[r²SCAN] Sc₂FeIn₄Sn₂ in I4/mmm: elastic constant C33 = 130.7 GPa, elastic constant C44 = 14.43 GPa, Poisson's ratio (Hill average) = 0.348